Simulation summary

Cs1 F1 Mo1 O3 (No. 100) was studied in r2SCAN+rVV10, where its conventional cell volume (24 atoms) equals 397.4 Å³ and its volume per atom equals 16.56 Å³. Within DFT-PBEsol, W2CoNiSi2 (R-3m) is found to have a conventional cell volume (hexagonal axes, 18 atoms) of 259.3 Å³ and a volume per atom of 14.40 Å³. ReSeTe (P-1) was studied in r2SCAN+D3(BJ), where its conventional cell volume (Z = 4) equals 281.6 Å³. TlTe2 (Immm) was studied in r2SCAN+rVV10, where its conventional cell volume (Z = 6) equals 608.6 Å³. Within DFT-PBEsol, C1 N2 Nb3 W1 (No. 44) is found to have a conventional cell volume (Z = 2) of 162.2 Å³. Sn2Sc2Se5 (P-3m1) was studied in rVV10, where its conventional cell volume (Z = 1) equals 239.0 Å³. Within DFT (r2SCAN), Y2Fe2Si2C (C2/m) is found to have a conventional cell volume (Z = 2) of 219.7 Å³. Within PET-OMat-S (machine-learned potential), Co4 Fe1 Ta1 (No. 216) is found to have a conventional cell volume of 291.9 Å³ and a number of formula units Z of 4.